crystal, space group, method, conventional cell volume [Å³], number of atoms in the cell, volume per atom [Å³]
Rh, Fm-3m, SCAN, 54.23, 4, 13.56